According to r²SCAN+U, MoSnBiO6 (space group P42nm, no. 102) has a mean Bader basin volume V_Bader of Bi of 17.1 Å3, a mean Bader basin volume V_Bader of Sn of 10.3 Å3, a mean Bader basin volume V_Bader of Mo of 9.9 Å3 and a mean Bader basin volume V_Bader of O of 13.6 Å3.